Computed values

tetragonal CdZnTe2 [P-4m2], cadmium-site terbium
functional: HSE06
remark: 4f levels left out
transition level above valence band (+1/0): 1.80 eV
transition level below conduction band (+1/0): 0.01 eV

tetragonal Nb5Al3 [I4/mcm]
functional: r2SCAN
absorption of a small sphere in water (400 to 700 nm): 12 μm²/μm³
absorption of a small sphere in water (700 to 1350 nm): 4.4 μm²/μm³

triclinic C2H8ONI [P-1]
functional: r2SCAN+rVV10
distance to the next valence band: 0.04 eV

NaLi2SeCl [I4mm]
functional: SCAN+rVV10
volume: 21.6 Å³/atom

SbSeCl9 [P21/m]
functional: r2SCAN+rVV10
energy above hull: 0.0 meV/atom
cohesive energy: 2.33 eV/atom
density: 2.92 g/cm³
formation energy with spin-orbit coupling: -0.749 eV/atom

tetragonal Fe2PtPd [P4/mmm], (001) in-plane biaxial strain of +1.6%
functional: HSE06
lowest optical phonon at the zone centre (negative if imaginary): 117.0 cm⁻¹

TiAlN2(001) [rock salt (100)]/Sb2Te3(0001) junction
functional: r2SCAN+rVV10
shortest distance across: 2.93 Å
interface dipole: -2.38 eV

orthorhombic BaGa2Se4 [Cccm], conduction-band electrons
functional: r2SCAN with spin–orbit coupling
highest power factor over relaxation time (with a coefficient of at least 100 microvolt per K, 300 K): 2.5 ×10¹⁰ W/(m K² s)
highest power factor over relaxation time (with a coefficient of at least 100 microvolt per K, 600 K): 6.8 ×10¹⁰ W/(m K² s)

tetragonal PdAu6Ga [I4/mmm]
functional: r2SCAN
bulk modulus: 149 GPa

hexagonal CaPd3Cu2 [P6/mmm]
functional: r2SCAN
bulk modulus: 121 GPa

monoclinic CuNb3O8 [P21/c]
functional: Boltzmann equation in r2SCAN
share of the lattice thermal conductivity that is tunnelling between modes at 300 K by the Boltzmann equation in r2SCAN: 36.42 %
ratio of the best direction's lattice thermal conductivity to the worst's at 300 K by the Boltzmann equation in r2SCAN: 1.70
lattice thermal conductivity in its worst direction at 300 K by the Boltzmann equation in r2SCAN: 1.50 W/(m K)
mean width of the phonons, as a share of their frequency, at 300 K by the Boltzmann equation in r2SCAN: 4.00 %
mean lattice thermal conductivity at 300 K by the Boltzmann equation in r2SCAN: 2.00 W/(m K)

KFeNp2S4 [Cmcm]
functional: r2SCAN
energy above hull: 59 meV/atom
cohesive energy: 4.95 eV/atom
density: 6.06 g/cm³
formation energy with spin-orbit coupling: -1.632 eV/atom

tetragonal MgMnFeO4 [P4122]
functional: HSE06
theoretical band gap: 2.17 eV

rhombohedral LiMgScTeO6 [R3]
functional: r2SCAN
energy of the cheapest swap of two unlike atoms: -0.04 eV

rhombohedral SrIn2SnO6 [R3]
functional: r2SCAN
lattice constant a: 5.619 Å
lattice constant c: 14.90 Å

Re on amorphous ZrO2
functional: r2SCAN with HSE06 band edges
remark: a learned potential made the glass; doubtful
hole barrier: 3.611 eV

Mg3Mn3Se4Te2 [P3m1]
functional: PET-OMat-S (machine-learned potential)
remark: not the ground state; without LO-TO splitting
top optical phonon: 284 cm-1

rhombohedral NiMnTi2O6 [R3]
functional: r2SCAN+U and HSE06
strongest infrared line: 297 cm-1
strongest infrared line's intensity: 3216 km/mol
total infrared intensity: 11681 km/mol
highest polar longitudinal frequency: 773 cm-1

orthorhombic CsRbLi4BiSb [Pmm2], at p = 2 GPa
functional: HSE06
lattice constant a: 4.718 Å
lattice constant b: 7.265 Å
lattice constant c: 6.655 Å
density: 4.199 g/cm³
mean distance to the nearest neighbour: 2.931 Å
shortest distance from Rb to its first shell of neighbours: 3.469 Å

monoclinic BaSn3Ge [Cm]
functional: r2SCAN
wavelength (dip in reflectance): 450 nm
reflectance (dip in reflectance): 59 %

orthorhombic CaScNi2Al4 [Amm2]
functional: r2SCAN
mean interband ε2 from 800 to 2500 nm: 30

orthorhombic BaMg2As2 [Fddd]
functional: r2SCAN+rVV10
energy above hull: 68 meV/atom
cohesive energy: 3.48 eV/atom
density: 4.11 g/cm³

Cd2UOsO8 [Cmmm]
functional: r2SCAN
hole mass (along c): 1.7 m_e
hole mass (along b): 2.4 m_e
hole mass (along a): 2.7 m_e

orthorhombic Ba3PdGa3 [Cmcm]
functional: r2SCAN
states at the Fermi level per eV per atom of its element (Ba 5d): 0.67
states at the Fermi level per eV per atom of its element (Pd 4d): 0.18
states at the Fermi level per eV per atom of its element (Ga 4s): 0.029
states at the Fermi level per eV per atom of its element (Ga 4p): 0.65

tetragonal RhPd3 [I4/mmm]
functional: r2SCAN
energy of formation: 0.06 eV/atom

hexagonal SrRh6As4 [P-6m2]
functional: r2SCAN
shear modulus: 66.1 GPa
Young's modulus: 177 GPa
Poisson ratio: 0.34
density: 9.58 g/cm³
hydrostatic bulk modulus: 179 GPa
universal anisotropy index: 0.14

orthorhombic MnFe2Ga3 [Cmmm]
functional: r2SCAN
mean Bader basin volume (Mn): 11.9 Å³
mean Bader basin volume (Fe): 12.4 Å³
mean Bader basin volume (Ga): 14.2 Å³

trigonal Sc3MgCu8 [P3m1]
functional: r2SCAN
nearest neighbours (Cu–Cu): 2.46 Å
nearest neighbours (Sc–Cu): 2.84 Å
nearest neighbours (Mg–Cu): 2.85 Å

monoclinic Mg16AgZn12 [Cm]
functional: r2SCAN
nearest neighbours (Zn–Zn): 2.55 Å
nearest neighbours (Mg–Zn): 2.75 Å
nearest neighbours (Ag–Zn): 2.80 Å
nearest neighbours (Mg–Ag): 2.81 Å
nearest neighbours (Mg–Mg): 2.93 Å

orthorhombic BaRhZn2 [Cmcm]
functional: r2SCAN
field gradient Vzz (Zn): 6.85 ×10²¹ V/m²
field gradient's asymmetry (Zn): 0.10
quadrupole coupling size (Zn): 20.2 MHz
highest NQR line (Zn): 6.05 MHz

rhombohedral Rb4Y3PuSe8 [R-3m]
functional: HSE06
theoretical band gap: 2.26 eV

tetragonal Hf2ZrInN [P4/mmm]
functional: r2SCAN
interband ε2 (3 eV): 20
interband ε2 (5 eV): 8.3